Formula  Symmetry  Functional  Remark  Net moment per formula unit [μB]
NiS3O9  Cc  r2SCAN+U  -  0.00
V7Te12  C2/m, monoclinic  r2SCAN+rVV10  -  0.00
double perovskite Ba2ErTaO6  -  r²SCAN  another spin order may be lower  3.0
YNiPb  Pnma  r²SCAN  -  0.00
ThRhGe  Pnma, orthorhombic  GGA-PBEsol  -  0.00
Y3C2  P-3m1, trigonal  r2SCAN+rVV10  -  0.00
BiCrO3  R32  GGA-PBE  another spin order may be lower  3.0
HfTi2O6  Pbcn  r²SCAN  -  0.00
Pb2Fe5O9  C2/m, monoclinic  r2SCAN+U  -  0.00
CaTe3  P21/m, monoclinic  optB86b-vdW  -  0.00
Sr2FeCuO4  C2/m, monoclinic  r2SCAN+rVV10  -  0.00
NiTiS3  C2/m  r²SCAN  -  0.00
MnIrSi  Pnma, orthorhombic  GGA-PBEsol  other calculations of this phase find no net moment  3.36
MgCdHgMnO4  Cm, monoclinic  DFT-LDA  not the ground state  4.64